| Crystal | Space group | Case | Functional | Remark | Result |
|---|---|---|---|---|---|
| Na2PdP2O7 | C2/c | Pd on Na's site | r2SCAN with HSE06 band edges | - | d_FC (electron capture, initial charge state +1) 0.96 eV; mean phonon energy of the q → q − 1 electron-capture transition with q = +1 62 meV; lower bound on the Huang–Rhys factor S for electron capture in charge state +1 15.7 |
| β-Si3N4 | - | bromine incorporated on the nitrogen sublattice, site 2c at 1/3 2/3 0.25 | hybrid DFT (HSE06) | further charges may be stable | relaxation energy E_rel (hole capture, initial charge 0) 1.13 eV; average phonon energy ⟨ħω⟩ for hole trapping at a defect of charge 0 74 meV; classical barrier ΔE_b for non-radiative hole capture in the 0 charge state 0.81 eV; E_em (radiative h⁺ capture, initial charge 0) 1.92 eV; FWHM at room temperature of the luminescence from hole capture by a centre of charge 0 0.72 eV |